Computed values

AgCu2NbSe4 (space group P-42m), at 600 K
functional: r2SCAN+rVV10
median mean free path of heat-carrying phonons: 51 nm
median speed of heat-carrying phonons: 1.7 km s⁻¹
median phonon lifetime (heat-carrying modes): 28 ps

LaB2O4Cl (space group P-1), at 600 K
functional: r²SCAN
median mean free path of heat-carrying phonons: 2.2 nm
median speed of heat-carrying phonons: 3.8 km s⁻¹
median phonon lifetime (heat-carrying modes): 0.58 ps

Nd2Cu2O5 (space group Pbam), at 300 K
functional: r²SCAN
median mean free path of heat-carrying phonons: 7.0 nm
median speed of heat-carrying phonons: 2.5 km s⁻¹
median phonon lifetime (heat-carrying modes): 2.8 ps

LiBaH3 (space group Pm-3m), at 300 K
functional: r²SCAN
median mean free path of heat-carrying phonons: 59 nm
median speed of heat-carrying phonons: 2.5 km s⁻¹
median phonon lifetime (heat-carrying modes): 25 ps

ScFe2Si2 (space group Pbcm), at 300 K
functional: r²SCAN
median mean free path of heat-carrying phonons: 42 nm
median speed of heat-carrying phonons: 4.0 km s⁻¹
median phonon lifetime (heat-carrying modes): 9.5 ps

Ti3AlC2 MAX phase, at 600 K
functional: r²SCAN
median mean free path of heat-carrying phonons: 20 nm
median speed of heat-carrying phonons: 3.4 km s⁻¹
median phonon lifetime (heat-carrying modes): 5.8 ps

SrNiC2 (space group Amm2), at 300 K
functional: r²SCAN
median mean free path of heat-carrying phonons: 46 nm
median speed of heat-carrying phonons: 3.2 km s⁻¹
median phonon lifetime (heat-carrying modes): 15 ps

Ca3GaP3 (space group Cmce), at 300 K
functional: r²SCAN
median mean free path of heat-carrying phonons: 52 nm
median speed of heat-carrying phonons: 3.1 km s⁻¹
median phonon lifetime (heat-carrying modes): 12 ps

Cu2ZnHfS4 (space group I-42m), at 300 K
functional: r²SCAN
median mean free path of heat-carrying phonons: 52 nm
median speed of heat-carrying phonons: 1.9 km s⁻¹
median phonon lifetime (heat-carrying modes): 27 ps

HfSe2 (space group R-3m), at 300 K
functional: r2SCAN+rVV10
median mean free path of heat-carrying phonons: 85 nm
median speed of heat-carrying phonons: 2.5 km s⁻¹
median phonon lifetime (heat-carrying modes): 28 ps

RuP3O9 (space group P-1), at 600 K
functional: r²SCAN
median mean free path of heat-carrying phonons: 13 nm
median speed of heat-carrying phonons: 3.0 km s⁻¹
median phonon lifetime (heat-carrying modes): 4.6 ps

MgZnS2 (space group Cm), at 600 K
functional: r²SCAN
median mean free path of heat-carrying phonons: 56 nm
median speed of heat-carrying phonons: 3.0 km s⁻¹
median phonon lifetime (heat-carrying modes): 18 ps

MgVO2 (space group Fd-3m), at 300 K
functional: r2SCAN+U
median mean free path of heat-carrying phonons: 150 nm
median speed of heat-carrying phonons: 4.6 km s⁻¹
median phonon lifetime (heat-carrying modes): 35 ps

Y3BiO7 (space group Cmcm), at 300 K
functional: r²SCAN
median mean free path of heat-carrying phonons: 27 nm
median speed of heat-carrying phonons: 3.2 km s⁻¹
median phonon lifetime (heat-carrying modes): 7.0 ps

LiBa2Fe2N3 (space group C2/c), at 600 K
functional: r²SCAN
median mean free path of heat-carrying phonons: 13 nm
median speed of heat-carrying phonons: 2.3 km s⁻¹
median phonon lifetime (heat-carrying modes): 5.4 ps